Q: What does CHGNet 0.3.0 (machine-learned potential) give for YPt2Si2 in P4/nmm?
A: The unit cell volume (Z = 2) is 173.8 Å³.

Task: estimate the r²SCAN+U result for monoclinic AuMn₃O₆ in P2/m, No. 10.
Answer: volume of the unit cell 243.4 Å³, number of formula units Z 2 and volume per atom 12.17 Å³

Task: estimate the revTPSS result for Al7P4Sb2As in P1.
Answer: unit cell volume 323.6 Å³ and number of formula units Z 1

Q: What does DFT (PBEsol) give for cubic AlAg₂Li in Fm3̄m, No. 225?
A: The unit cell volume (16 atoms) is 242.7 Å³.